Eu₃WO₆(BO₃) (space group P6₃) / r2SCAN shifted to the HSE06 gap / ordinary index n_o at 589 nm (E ⊥ c) 2.12 / real part of the refractive index for E ∥ c at 589 nm 2.14
K2PtTeS (space group Imm2) / r2SCAN+rVV10 shifted to the HSE06 gap / refractive index at 589 nm for light polarized along a 3.14 / real part of the refractive index for E ∥ b at 589 nm 2.12 / real part of the refractive index for E ∥ c at 589 nm 2.68
Tl₂MnTi₂S₆ (space group C2/m) / r2SCAN shifted to the HSE06 gap / refractive index at 589 nm in a direction 13° from the a axis 2.81 / real part of the refractive index for E ∥ b at 589 nm 3.01 / refractive index (589 nm, 28° from c) 3.63
Pb₂CdI₆ (space group P-31m) / r2SCAN shifted to the HSE06 gap + SOC / ordinary index n_o at 589 nm (E ⊥ c) 2.78 / real part of the refractive index for E ∥ c at 589 nm 2.62
Y2MgNiO6 (space group R-3) / r2SCAN+U shifted to the HSE06 gap / ordinary index n_o at 589 nm (E ⊥ c) 2.47 / real part of the refractive index for E ∥ c at 589 nm 2.44
Cs₂HoLuS₄ (space group P-3m1) / r2SCAN+rVV10 shifted to the HSE06 gap / ordinary index n_o at 589 nm (E ⊥ c) 2.30 / real part of the refractive index for E ∥ c at 589 nm 2.25
Li₄CoGeO₆ (space group C2) / r2SCAN+U shifted to the HSE06 gap / real part of the refractive index for E ∥ c at 589 nm 2.12 / refractive index along a* (λ = 589 nm) 2.31 / real part of the refractive index for E ∥ b at 589 nm 2.39
Na₄Cu₃FeO₈ (space group R-3m) / r2SCAN+U shifted to the HSE06 gap / ordinary index n_o at 589 nm (E ⊥ c) 2.84 / real part of the refractive index for E ∥ c at 589 nm 2.30